Calculated properties

At the r2SCAN+U level, GaNiLa2O6 (space group P21/c, monoclinic) shows a unit-cell volume of 233.6 Å³ and a number of atoms in the cell of 20. According to r2SCAN+rVV10, AuPtSr4 (space group P4/mmm, tetragonal) has a conventional cell volume (6 atoms) of 206.0 Å³ and a volume per atom of 34.34 Å³. At the r²SCAN level, HfTl2S3 (space group P21/m, monoclinic) shows a unit cell volume of 311.4 Å³ and a number of atoms in the cell of 12. At the GGA-PBE level, TbRhIn (space group P-62m) shows a cell volume V of 194.3 Å³ and a number of atoms in the cell of 9. At the r²SCAN level, alpha-FePO4 (space group P3121) (remark: not the ground state) shows a unit cell volume of 248.1 Å³ and a number of atoms in the cell of 18. According to r²SCAN, Tl2SeCl2F4 (space group I4/mmm, tetragonal) has a unit cell volume (Z = 2) of 374.0 Å³. According to GGA-PBEsol, Ir3Pt9Al4 (space group Amm2) has a unit cell volume (32 atoms) of 460.1 Å³. According to r²SCAN, Zr4Ru2NiGa (space group R-3m) has a unit cell volume (hexagonal axes, Z = 3) of 421.0 Å³ and a volume per atom of 17.54 Å³. According to r2SCAN+rVV10, BiNd2N (space group P4/nmm, tetragonal) has a volume of the conventional unit cell (Z = 2) of 207.0 Å³. At the GGA-PBEsol level, Cs2Mg2BrCl2I3 (space group Pm) shows a unit cell volume (10 atoms) of 351.7 Å³. According to r2SCAN+rVV10, PbY2Br2 (space group R-3m) has a volume of the conventional unit cell (hexagonal axes, Z = 3) of 470.1 Å³. At the GGA-PBE level, CdMgTe2 (space group P4/mmm, tetragonal) shows a cell volume V of 111.4 Å³ and a number of atoms in the cell of 4.